- copper nickel selenide (CuNi2Se3) (P2_1/m): HSE06 calculated energy band gap 0.00 eV
- palladium aluminum protactinium oxide (PdAlPaO6) (P312): r2SCAN ab-plane hole mass 4.8 m_0, hole eff. mass (c direction) 1.9 m_0
- Ca-Ag-In-Sn compound Ca3AgIn3Sn2 (P-62m): r2SCAN zz component of the Ca electric-field-gradient tensor in its principal axis system -0.91 ×10²¹ V/m², ηQ(Ca) 0.52, absolute value of eQV_zz/h at the calcium nucleus 0.894 MHz, highest nuclear quadrupole resonance frequency of calcium 0.186 MHz, zz component of the Ag electric-field-gradient tensor in its principal axis system -1.75 ×10²¹ V/m², ηQ(Ag) 0.00
- Sr2PdH4 (Pnma): r2SCAN shifted to the HSE06 gap long-wavelength index of refraction 2.37, ion-clamped dielectric constant 5.63, refractive index at 589 nm 2.61, long-wavelength birefringence 0.042, optical birefringence at 589 nm 0.082, direct absorption edge (α = 1 μm⁻¹) 2.87 eV